DFT results

formula & space group & functional & vibrational entropy (50 K) [J/(mol K)] & vibrational entropy (100 K) [J/(mol K)] & vibrational entropy (200 K) [J/(mol K)] & vibrational entropy (298 K) [J/(mol K)] & vibrational entropy (600 K) [J/(mol K)] & vibrational entropy (1000 K) [J/(mol K)] & experiment \\
\hline
AgCuCrF6 & C2/c & r2SCAN+U & 28.8 & 79.2 & 170.1 & 240.3 & 383.4 & 495.0 & - \\
AgAuAl$_2$O$_4$ & P$\bar{6}$m2 & r2SCAN & 11.2 & 37.6 & 93.6 & 144.8 & 262.4 & 359.2 & - \\
zinc hexafluoroantimonate (ZnSb$_2$F$_{12}$) & P$\bar{1}$ & r2SCAN+rVV10 & 36 & 111 & 252 & 363 & 594 & 777 & - \\
TlSmW$_2$O$_8$ & C2/c & r2SCAN & 36 & 94 & 198 & 281 & 460 & 605 & - \\
Sr2(SeO4)F2 & C2/c & r2SCAN & 19.8 & 65.7 & 152.1 & 218.7 & 356.4 & 465.3 & - \\
Mg$_6$Se$_5$S & C2/m & r2SCAN & 28 & 115 & 271 & 379 & 582 & 733 & - \\
ordered Mg$_{0.5}$Hg$_{0.5}$Te & I$\bar{4}$2d & r2SCAN+rVV10 & 22.4 & 44.0 & 73.2 & 92.0 & 126.2 & 151.4 & - \\
ε-Au$_3$In & - & r2SCAN & 55.2 & 110.4 & 175.6 & 214.4 & 284.0 & 334.8 & - \\
Mg$_2$SbN & P6$_3$/mmc & r2SCAN & 15.6 & 36.8 & 75.2 & 105.6 & 168.4 & 218.0 & - \\
L10 titanium aluminide (TiAl) & - & r2SCAN & 1.4 & 9.4 & 30.2 & 46.8 & 79.4 & 104.4 & TiAl (δ): standard entropy 52.3 J/(mol K) (298 K) \\
ReAlGe & I4mm & r2SCAN & 3.6 & 19.2 & 52.8 & 78.3 & 127.5 & 165.0 & - \\
CdC$_4$N$_2$H$_4$Cl$_2$ & C2/m & r2SCAN+rVV10 & 27 & 75 & 152 & 209 & 342 & 468 & - \\
Cu$_2$BeSiS$_4$ & I$\bar{4}$2m & r2SCAN & 16.0 & 54.4 & 131.2 & 192.8 & 319.2 & 418.4 & - \\
SmPd₂Ge₂ & #139 & r2SCAN & 28.0 & 78.0 & 150.5 & 197.0 & 282.5 & 346.0 & - \\
La$_2$MgPtO$_6$ & R$\bar{3}$ & r2SCAN & 19 & 64 & 151 & 223 & 376 & 498 & - \\
BaFe2Al9 & P6/mmm & r2SCAN & 22 & 82 & 212 & 313 & 510 & 660 & - \\